Calculated properties

When holes in Y3SbO7 (space group Cmcm) is calculated with r2SCAN + spin-orbit coupling, the Seebeck coefficient at 300 K (doping 1e+18 per cm³) is 572 μV/K, the Seebeck coefficient at 300 K (doping 1e+19 per cm³) is 374 μV/K, the Seebeck coefficient at 300 K (doping 1e+20 per cm³) is 188 μV/K and the Seebeck coefficient at 300 K (doping 1e+21 per cm³) is 59 μV/K.
When SrY2ZnO5 (space group P4/ncc) is calculated with DFT-r2SCAN, the formation energy is -3.14 eV per atom.
We ran DFT-r2SCAN on amorphous Ni63Ti21P16 (remark: a learned potential made the glass) and found that its harmonic heat capacity (500 K) is 0.463 J/(g K) and its harmonic heat capacity (600 K) is 0.468 J/(g K).
In the lab, CdO3Te (cubic) shows a density of 5.99 g/cm³. We ran DFT-r2SCAN on β-CdO3Te and found that its density is 6.33 g/cm³, its energy above competing phases is -13 meV/atom and its cohesive energy is 3.61 eV/atom.